Ga3LaCaO7 [No. 4]; DFT (r2SCAN); energy above hull 0.0 meV/atom; cohesive energy 5.54 eV/atom; density 4.99 g/cm³